First-principles data

At the HSE06 hybrid DFT level, Pd(i) diffusion in monoclinic HfO2 (2+ charge state) shows a (1 0 0) in-plane migration barrier of 3.81 eV.

At the HSE06 hybrid DFT level, migration of the S(Si)–V(Si) pair in 4H-SiC (1+ charge state, unpaired electrons: 1) (remark: this method missed its lab check) shows an activation energy for migration in the (0 0 1) plane of 6.19 eV.

At the HSE06 hybrid DFT level, Sn migration by the interstitial mechanism in Sc2O3 in Ia-3 (bixbyite, charge 0) shows an E_mig for 3D diffusion of 2.48 eV.

According to RPA+ on r2SCAN's orbitals, Cu(i) diffusion in ordered zinc-blende SiGe (neutral charge state, unpaired electrons: 1) (remark: At the lowest form or the saddle a carrier is only weakly bound, and spreads over much of the supercell; The lowest form's or the saddle's largest moves, in the smaller cell and then in HSE06, add up to over 0.8 Å, so HSE06's value is less sure; r2SCAN's gap at that k-point is only 0.16 eV in one structure, and the RPA is unsure at small gaps; The program warned of lost_moment) has a barrier to long-range migration in 3D of 0.32 eV.